Simulation summary

- N2Ti3 (Immm): r2SCAN+DMFT at 600 K with no U on the anions DMFT optical conductivity integrated up to 0.5 eV, normalized to the band-structure value 93 %, light transmittance τv (metal film, thickness 10 nm, DMFT) 24 %, α_sol (flat surface, DMFT) 41.4 %, α(5000 nm) from DMFT 35.8 per μm, 5000 nm optical reflectivity within DMFT 90 %, paramagnetic gap from the DMFT optics calculation 0.0 eV